Computed values

Task: estimate the r2SCAN+U result for the lithium nickel fluoride LiNiF2 (I4_1/amd, tetragonal).
Answer: magnetic moment per formula unit 0.00 μB

Q: What does r²SCAN give for the Nb-Au-Zn compound Nb3AuZn (P2_13, cubic)?
A: The magnetic moment per formula unit is 0.00 μB.

Q: What does HSE give for K2SiP2 (Ibam)?
A: The magnetic moment per formula unit is 0.00 μB.

Task: estimate the r²SCAN result for LiFeF4 (I-4) (remark: other calculations of this phase find no net moment).
Answer: magnetic moment per formula unit 5.00 μB

Task: estimate the r²SCAN result for TaMnCo2 (P3m1) (remark: the magnetic order is undecided).
Answer: magnetic moment per formula unit 4.99 μB

Q: What does LDA give for the calcium manganese iridium germanide CaMnIrGe2 (I-4m2, tetragonal) (remark: other calculations of this phase find no net moment)?
A: The magnetic moment per formula unit is 2.56 μB.

Task: estimate the r2SCAN+U result for the praseodymium chromium fluoride PrCrF6 (Fm-3m, cubic) (remark: 4f moments left out).
Answer: magnetic moment per formula unit 0.00 μB

Task: estimate the GGA-PBE result for the potassium nickel chromium fluoride KNiCrF6 (F-43m, cubic).
Answer: magnetic moment per formula unit 5.00 μB

Task: estimate the LDA result for the titanium zirconium molybdenum telluride Ti2ZrMoTe8 (P2/m, monoclinic) (remark: not the ground state).
Answer: magnetic moment per formula unit 0.00 μB

Q: What does r²SCAN give for the lithium thulium oxide LiTmO2 (I4_1/amd, tetragonal) (remark: 4f moments left out)?
A: The magnetic moment per formula unit is 0.00 μB.

Task: estimate the r2SCAN+U+rVV10 result for the chromium titanium fluoride CrTiF8 (Cmm2, orthorhombic) (remark: the magnetic order is undecided).
Answer: magnetic moment per formula unit 2.0 μB

Q: What does HSE give for Co8SiGe (P4/m, tetragonal) (remark: another spin order may be lower)?
A: The magnetic moment per formula unit is 13.88 μB.